Simulation summary

Q: What does strained cells' stresses (r²SCAN) give for Cu₂MgSiTe₄ (No. 121) (temperature: 300, bands: hse06, carriers: electrons, doping: 19)?
A: The longitudinal modulus used as AMSET input is 83 GPa.

Q: What does r2SCAN meta-GGA give for monoclinic CaLa$_2$Ni$_4$Al$_2$ (C2/m)?
A: The Al 3p electron count per atom (filled states) is 2.5 and the occupied Al 3p band centre relative to E$_F$ is -2.54 eV.